Simulation summary

At the DFT (PBEsol) level, ordered Sc0.75Al0.25N (R-3m) shows a V/N of 10.4 Å3/atom.